DFT-r2SCAN predicts that tetragonal CrBaO₂ in P4/mmm, No. 123 has a V/N of 15 Å3/atom.
DFT (LDA) gives the (100) surface of In2AlAs3 in I-4m2 (8.4 Å film) a calculated band gap Eg of 0.9 eV.
r2SCAN+rVV10 predicts that orthorhombic Tl₃AuPd₂ in Cmmm, No. 65 has a formation energy from the elements of -0.1 eV per atom.
r2SCAN+rVV10 predicts that CsBH4 in P4/nmm has a calculated band gap Eg of 6.5 eV.
DFT-r2SCAN predicts that Ba2BC2N2(CN) in Cm has a D_calc of 3.59 g/cm3 and an E_compound − E_competing phases of 359 meV atom⁻¹.
CCSD(T) embedded in MP2 gives SiH₃OH/Ge(100) (Ge–Ge dimer site) a binding energy of the molecularly adsorbed state of 0.571 eV, an energy barrier for H migration of 0.429 eV, a dissociative binding energy of 2.11 eV and an exothermicity of the dissociation step of 1.54 eV.
Experimentally, MgCu2 (Fd-3m) has a shear modulus of 36 GPa (Voigt average from measured stiffnesses). PET-OMat-S (machine-learned potential) predicts that MgCu2 in P6/mmm has a polycrystalline shear modulus in the Voigt-Reuss-Hill approximation of 32.25 GPa, a modulus of elasticity (Hill average) of 85.32 GPa, an elastic constant C11 of 153.8 GPa, an elastic constant C12 of 82.31 GPa, an elastic constant C13 of 47.65 GPa and an elastic constant C33 of 95.94 GPa.
Stillinger-Weber (force field) gives tetragonal ordered CdSe₀.₂₅Te₀.₇₅ in P4̄m2, No. 115 a V/N of 32 Å3/atom.